1. antiperovskite Ca3PN [Pnma, #62]: r²SCAN+rVV10 theoretical density 2.66 g/cc, energy above the convex hull of competing phases -114 meV per atom, cohesive energy of the solid 4.28 eV per atom
2. potassium gold hydride (K2AuH2) [I4/mmm, #139]: r2SCAN phonon contribution to the resistivity at T = 300 K along the best-conducting axis 42.40 μΩ cm